DFT results

Q: What does r2SCAN give for BaLaGa (space group P4/nmm)?
A: The interband ε2 (3 eV) is 7.4 and the interband ε2 (5 eV) is 4.0.

Q: What does r2SCAN give for Ti4GeAsN2 (space group P-6m2)?
A: The interband ε2 (3 eV) is 14 and the interband ε2 (5 eV) is 8.9.

Q: What does r2SCAN give for Ti2MnPt (space group P4/mmm)?
A: The interband ε2 (3 eV) is 13 and the interband ε2 (5 eV) is 12.

Task: estimate the r2SCAN result for SrRhSn5 (space group P4/mmm).
Answer: interband ε2 (3 eV) 13 and interband ε2 (5 eV) 5.4

Task: estimate the r2SCAN result for Mg2Pd4BiSb (space group R-3m).
Answer: interband ε2 (3 eV) 13 and interband ε2 (5 eV) 6.2

Q: What does r2SCAN give for La4Ir2Pt (space group I-42d)?
A: The interband ε2 (0.5 eV) is 76, the interband ε2 (0.75 eV) is 50, the interband ε2 (1 eV) is 39, the interband ε2 (1.25 eV) is 35, the interband ε2 (1.5 eV) is 25 and the interband ε2 (2 eV) is 12.

Q: What does r2SCAN give for Ti3V2Zn (space group P4/mmm)?
A: The interband ε2 (3 eV) is 19 and the interband ε2 (5 eV) is 7.3.

Task: estimate the r2SCAN result for SrAlSn2 (space group P2_1/m).
Answer: interband ε2 (3 eV) 21 and interband ε2 (5 eV) 4.8

Task: estimate the r2SCAN result for La2Pt6P3 (space group I4_1/amd).
Answer: interband ε2 (3 eV) 14 and interband ε2 (5 eV) 8.3

Q: What does r2SCAN give for Nb2WSi6 (space group C222)?
A: The interband ε2 (3 eV) is 22 and the interband ε2 (5 eV) is 21.

Q: What does r2SCAN give for CaPdSn2 (space group Cmcm)?
A: The interband ε2 (0.5 eV) is 40, the interband ε2 (0.75 eV) is 28, the interband ε2 (1 eV) is 15, the interband ε2 (1.25 eV) is 16, the interband ε2 (1.5 eV) is 16 and the interband ε2 (2 eV) is 17.

Task: estimate the r2SCAN result for Mg5Pd6Ga (space group Immm).
Answer: interband ε2 (0.5 eV) 81, interband ε2 (0.75 eV) 22, interband ε2 (1 eV) 9.7, interband ε2 (1.25 eV) 5.8, interband ε2 (1.5 eV) 4.7 and interband ε2 (2 eV) 6.0

Task: estimate the r2SCAN result for Ru5GaAl6 (space group Immm).
Answer: interband ε2 (0.5 eV) 26, interband ε2 (0.75 eV) 25, interband ε2 (1 eV) 26, interband ε2 (1.25 eV) 28, interband ε2 (1.5 eV) 28 and interband ε2 (2 eV) 21

Task: estimate the r2SCAN result for Ca3Pd2Zn7 (space group R-3m).
Answer: interband ε2 (0.5 eV) 175, interband ε2 (0.75 eV) 76, interband ε2 (1 eV) 36, interband ε2 (1.25 eV) 27, interband ε2 (1.5 eV) 19 and interband ε2 (2 eV) 10

Task: estimate the r2SCAN result for ScHfSnC (space group P-3m1).
Answer: interband ε2 (3 eV) 11 and interband ε2 (5 eV) 10

Task: estimate the r2SCAN result for Y2Cu4Ga3Si (space group P-4m2).
Answer: interband ε2 (0.5 eV) 56, interband ε2 (0.75 eV) 36, interband ε2 (1 eV) 25, interband ε2 (1.25 eV) 17, interband ε2 (1.5 eV) 14 and interband ε2 (2 eV) 14

Task: estimate the r2SCAN result for Mg4Zr (space group I4/mmm).
Answer: interband ε2 (3 eV) 9.2 and interband ε2 (5 eV) 1.9

Q: What does r2SCAN give for SrIrPdAl2 (space group P4/nmm)?
A: The interband ε2 (0.5 eV) is 83, the interband ε2 (0.75 eV) is 44, the interband ε2 (1 eV) is 34, the interband ε2 (1.25 eV) is 25, the interband ε2 (1.5 eV) is 22 and the interband ε2 (2 eV) is 14.

Task: estimate the r2SCAN result for Ca3Al5 (space group Cmcm).
Answer: interband ε2 (3 eV) 14 and interband ε2 (5 eV) 3.9

Task: estimate the r2SCAN result for D022 Mn3Ge.
Answer: interband ε2 (3 eV) 16 and interband ε2 (5 eV) 9.4

Q: What does r2SCAN give for LiCoGa5 (space group P4/mmm)?
A: The interband ε2 (0.5 eV) is 85, the interband ε2 (0.75 eV) is 31, the interband ε2 (1 eV) is 24, the interband ε2 (1.25 eV) is 33, the interband ε2 (1.5 eV) is 42 and the interband ε2 (2 eV) is 28.

Task: estimate the r2SCAN result for Y2PdCu3Al4 (space group P-4m2).
Answer: interband ε2 (0.5 eV) 69, interband ε2 (0.75 eV) 41, interband ε2 (1 eV) 28, interband ε2 (1.25 eV) 19, interband ε2 (1.5 eV) 17 and interband ε2 (2 eV) 8.5

Task: estimate the r2SCAN result for Y2NiPt (space group Pmn21).
Answer: interband ε2 (3 eV) 10 and interband ε2 (5 eV) 6.8

Q: What does r2SCAN give for Ba2AgTl3 (space group Cm)?
A: The interband ε2 (0.5 eV) is 41, the interband ε2 (0.75 eV) is 35, the interband ε2 (1 eV) is 33, the interband ε2 (1.25 eV) is 29, the interband ε2 (1.5 eV) is 27 and the interband ε2 (2 eV) is 19.

Task: estimate the r2SCAN result for Ru3S8 (space group R-3).
Answer: interband ε2 (0.5 eV) 11, interband ε2 (0.75 eV) 4.3, interband ε2 (1 eV) 5.2, interband ε2 (1.25 eV) 8.5, interband ε2 (1.5 eV) 4.8 and interband ε2 (2 eV) 5.7

Q: What does r2SCAN give for CaAg2Al3 (space group P6/mmm)?
A: The interband ε2 (0.5 eV) is 40, the interband ε2 (0.75 eV) is 15, the interband ε2 (1 eV) is 16, the interband ε2 (1.25 eV) is 27, the interband ε2 (1.5 eV) is 35 and the interband ε2 (2 eV) is 18.

Q: What does r2SCAN give for TiRh6Ir (space group Fm-3m)?
A: The interband ε2 (3 eV) is 20 and the interband ε2 (5 eV) is 6.8.

Q: What does r2SCAN give for Sc3Pd4In (space group R-3m)?
A: The interband ε2 (0.5 eV) is 127, the interband ε2 (0.75 eV) is 51, the interband ε2 (1 eV) is 24, the interband ε2 (1.25 eV) is 12, the interband ε2 (1.5 eV) is 8.9 and the interband ε2 (2 eV) is 6.4.

Q: What does r2SCAN give for MoGe2 (space group Pnma)?
A: The interband ε2 (0.5 eV) is 8.5, the interband ε2 (0.75 eV) is 8.4, the interband ε2 (1 eV) is 8.5, the interband ε2 (1.25 eV) is 8.6, the interband ε2 (1.5 eV) is 8.4 and the interband ε2 (2 eV) is 11.

Q: What does r2SCAN give for La2NiS (space group Cmcm)?
A: The interband ε2 (0.5 eV) is 49, the interband ε2 (0.75 eV) is 32, the interband ε2 (1 eV) is 24, the interband ε2 (1.25 eV) is 18, the interband ε2 (1.5 eV) is 15 and the interband ε2 (2 eV) is 11.

Q: What does r2SCAN give for LaNiPdAl (space group P-3m1)?
A: The interband ε2 (3 eV) is 12 and the interband ε2 (5 eV) is 5.9.

Task: estimate the r2SCAN result for CrCuGa2 (space group P4/mmm).
Answer: interband ε2 (3 eV) 18 and interband ε2 (5 eV) 9.6